First-principles data

phonons at Γ and the response to a field (r2SCAN) gives tetragonal LiTlS (space group P4/nmm, tetragonal) (temperature: 900, bands: hse06, carriers: electrons, doping: 19) an effective polar optical phonon energy of 21 meV.